First-principles data

Calculations on beta-CaB4O7 with HSE06 hybrid DFT yield a calculated least direct gap of 8.90 eV, a density of 3.34 g/cm³ and an energy above competing phases of 18 meV/atom. Calculations on Li5OBr3 [P4/mmm, tetragonal] with DFT (PBE) yield a calculated least direct gap of 3.63 eV. With HSE06 hybrid DFT, we obtain for SnSeS [P21/m] a calculated least direct gap of 1.77 eV. With HSE06 hybrid DFT, we obtain for AgCuI2 [P-4m2] a calculated least direct gap of 2.34 eV. With HSE06 hybrid DFT, we obtain for Mn3Ca2O8 [R-3m, rhombohedral] a calculated least direct gap of 3.50 eV. Calculations on TlOF [Fddd, orthorhombic] with HSE06 hybrid DFT yield a calculated least direct gap of 0.65 eV. With HSE06 hybrid DFT, we obtain for Tl2IBr [P4/mmm, tetragonal] a calculated least direct gap of 2.47 eV. Calculations on K3Ta3O12B2 [P-62m, hexagonal] with HSE06 hybrid DFT yield a calculated least direct gap of 4.39 eV, a density of 5.55 g/cm³ and an energy above competing phases of -19 meV/atom. In experiments on it, the band gap is 4.0 eV (tungsten bronze) and the density is 5.61 g/cm³ (single crystal, measured density). With r2SCAN meta-GGA, we obtain for AgLiS [Cmme, orthorhombic] a calculated least direct gap of 1.87 eV. With HSE06 hybrid DFT, we obtain for K2Si2O5 [I2_13, cubic] a calculated least direct gap of 5.79 eV. Calculations on TlS [P6_3/mmc, hexagonal] with HSE06 hybrid DFT yield a calculated least direct gap of 1.73 eV. Experiment gives TlS (α-NaFeO2 type, R-3m) an optical gap of 1.0 eV (normal conditions, approximate, optical absorption). Calculations on NiCs2O3 [Cmme, orthorhombic] with r2SCAN+rVV10 yield a calculated least direct gap of 0.58 eV. With r2SCAN meta-GGA, we obtain for Ba3Tc2O7 [I4/mmm] a calculated least direct gap of 1.58 eV. Calculations on K2Ba2OTe2 [I4/mmm] with HSE06 hybrid DFT yield a calculated least direct gap of 2.87 eV. With HSE06 hybrid DFT, we obtain for AlAgGeSe4 [I-4, tetragonal] a calculated least direct gap of 2.59 eV. Calculations on GeH [P6_3/mmc, hexagonal] with HSE06+D3 yield a calculated least direct gap of 1.92 eV and a density of 3.02 g/cm³. With HSE06 hybrid DFT, we obtain for Au2ICl [Cmm2] a calculated least direct gap of 2.71 eV. Calculations on WCr2N4 [Fd-3m, cubic] with DFT (PBE) yield a calculated least direct gap of 0.32 eV. Calculations on Cu2SrGeSe4 [Ama2, orthorhombic] with HSE06 hybrid DFT yield a calculated least direct gap of 1.86 eV. Calculations on rhombohedral AlBiO3 [R3c, rhombohedral] with HSE06 hybrid DFT yield a calculated least direct gap of 4.09 eV. Calculations on NaCs3HBr5 [P6_3/m, hexagonal] with HSE06 hybrid DFT yield a calculated least direct gap of 5.50 eV. With HSE06 hybrid DFT, we obtain for Cs2UO4 [I4/mmm] a calculated least direct gap of 3.80 eV. Calculations on AuI2Cl [Cm, monoclinic] with HSE06 hybrid DFT yield a calculated least direct gap of 1.97 eV. With HSE06 hybrid DFT, we obtain for wurtzite-derived MnGeN2 a calculated least direct gap of 3.18 eV.